## La6Sb2Se3S (C2/m)
r2SCAN+rVV10 results
abs. cross section per particle volume (small sphere in water, 400–700 nm): 14 μm²/μm³
abs. cross section per particle volume (small sphere in water, 700–1350 nm): 21 μm²/μm³

## Mg4HfPd15 (P4/mmm)
r2SCAN meta-GGA results
abs. cross section per particle volume (small sphere in water, 400–700 nm): 15 μm²/μm³
abs. cross section per particle volume (small sphere in water, 700–1350 nm): 6.8 μm²/μm³